formula	symmetry	theory	volume of the conventional unit cell [Å³]	number of formula units Z
triclinic Mn6O11F	P1	r2SCAN+U	171.5	1